- Th2C3 (I-43d), (110) surface: RPBE adsorption energy of N by RPBE -2.11 eV
- Sc₂CuSi₃(111) (Fmmm): RPBE adsorption energy of N by RPBE -0.83 eV
- RuB2-type osmium diboride(110): RPBE adsorption energy of N by RPBE 0.09 eV, adsorption energy of O by RPBE -0.24 eV, adsorption energy of N less that of O by RPBE 0.32 eV
- LiY₃Te₄(100) (I4/mmm): RPBE adsorption energy of N by RPBE 0.46 eV
- orthorhombic Mn2B (Fddd), (013) surface: RPBE adsorption energy of N by RPBE -1.15 eV
- SmNiGa(101) (Pnma): RPBE adsorption energy of N by RPBE -0.82 eV